{"formula": "CsB₄CN₃", "sg": "Cmcm", "xc": "r2SCAN meta-GGA", "calculated smallest direct gap [eV]": 1.63}
{"formula": "RbAu3Se2", "sg": "P-3m1", "xc": "HSE06 hybrid DFT", "calculated smallest direct gap [eV]": 2.68}
{"formula": "LiGe₂BrCl₂", "sg": "P3̄m1", "xc": "HSE06 hybrid DFT", "calculated smallest direct gap [eV]": 1.10}
{"formula": "Al₂MgSb₂Se₄", "sg": "P3̄m1", "xc": "HSE06 hybrid DFT", "calculated smallest direct gap [eV]": 0.95}
{"formula": "ZnPbF₆", "sg": "R3̄", "xc": "HSE06 hybrid DFT", "calculated smallest direct gap [eV]": 4.37}
{"formula": "AuRbI₂", "sg": "P2/m", "xc": "HSE06 hybrid DFT", "calculated smallest direct gap [eV]": 3.62, "ρ [g/cm^3]": 4.32}
{"formula": "CsBrCl₂ (cesium dichlorobromide)", "sg": "R3̄m", "xc": "HSE06 hybrid DFT", "calculated smallest direct gap [eV]": 3.88}
{"formula": "CuCN", "sg": "P63mc", "xc": "HSE06 hybrid DFT", "calculated smallest direct gap [eV]": 2.85, "ρ [g/cm^3]": 3.95, "lab value": "CuCN (monoclinic): density = 2.92 g/cm³"}
{"formula": "Tl₃SbTeSe₂", "sg": "Cm", "xc": "HSE06 hybrid DFT", "calculated smallest direct gap [eV]": 1.37, "calculated E_gap with SO coupling [eV]": 0.99}
{"formula": "Cs2RbAg3Bi2", "sg": "R-3m", "xc": "HSE06 hybrid DFT", "calculated smallest direct gap [eV]": 1.96}
{"formula": "NbAgO₂F₂", "sg": "Pc", "xc": "HSE06 hybrid DFT", "calculated smallest direct gap [eV]": 4.05}
{"formula": "LiSbSe₂", "sg": "P3̄m1", "xc": "HSEsol", "calculated smallest direct gap [eV]": 1.15, "calculated E_gap with SO coupling [eV]": 0.89, "ρ [g/cm^3]": 5.30, "E_compound − E_competing phases [meV atom⁻¹]": 44}